Formula	Symmetry	Method	Result
Sc3Ru2Pt	Cmmm	PET-OMat-S (machine-learned potential)	volume of the conventional unit cell (12 atoms) 202.6 Å³
Al2NP	P3m1	MACE-MPA-0 (machine-learned potential)	volume of the unit cell (4 atoms) 60.80 Å³
Bi2O3	R3m	r2SCAN+D3(BJ)	volume of the unit cell (hexagonal axes, Z = 3) 275.0 Å³
La3YAl8	P3m1	r²SCAN	cell volume (Z = 1) 263.5 Å³
stishovite (SiO2)	P42/mnm	LDA	conventional cell volume (6 atoms) 46.01 Å³
YSn3	Fm-3m	rev-vdW-DF2	conventional cell volume 461.2 Å³; number of formula units Z 4
KPd2AlBi	I4/mmm	r2SCAN+rVV10	cell volume V 450.4 Å³; number of atoms in the cell 20
TlIn2Cl3	Cmcm	vdW-DF-cx	volume of the unit cell (24 atoms) 684.7 Å³
Zr3Ti3C4	C2	optPBE-vdW	unit-cell volume 278.7 Å³; number of formula units Z 2
A15 V3As	Pm-3n	r²SCAN	volume of the unit cell 104.7 Å³; number of formula units Z 2
Ga2AlN2P	P3m1	PET-MAD-S 1.6 (machine-learned potential)	cell volume (12 atoms) 163.7 Å³
CoAuSn	I4/mmm	MACE-MPA-0 (machine-learned potential)	cell volume (Z = 4) 210.8 Å³
CdSiN2	I-42d	PET-MAD-S 1.6 (machine-learned potential)	volume of the conventional unit cell 188.2 Å³; number of formula units Z 4; volume per atom 11.76 Å³
BaNd2S4	I-42d	HSE	conventional cell volume (28 atoms) 687.4 Å³
MnFeCu3Ni3	P-4m2	GGA-PBEsol	conventional cell volume (8 atoms) 89.59 Å³
ordered Hf0.8Zr0.2Ni3	P4/mmm	r²SCAN	unit cell volume (20 atoms) 253.0 Å³
PON	R32	GGA-PBE	unit cell volume (hexagonal axes, 27 atoms) 400.9 Å³
AlBN2	P-4m2	PET-OMAD-S (machine-learned potential)	unit-cell volume 64.17 Å³; number of formula units Z 2
Ni5PtB6	Cm	HISS	unit-cell volume (24 atoms) 216.1 Å³; volume per atom 9.002 Å³
NaCu3MnSe4	P-43m	r²SCAN	volume of the conventional unit cell (9 atoms) 198.5 Å³; volume per atom 22.05 Å³
Fe2AlGe	Pm-3m	r²SCAN	conventional cell volume 192.0 Å³; number of atoms in the cell 16
ZrNbN2	Fd-3m	PET-MAD-S 1.6 (machine-learned potential)	cell volume V 734.7 Å³; number of atoms in the cell 64
In2Al2NP3	P3m1	PET-MAD-S 1.6 (machine-learned potential)	unit cell volume (Z = 1) 163.3 Å³
MgVN2	P2/c	r²SCAN	unit cell volume (Z = 2) 74.96 Å³; volume per atom 9.370 Å³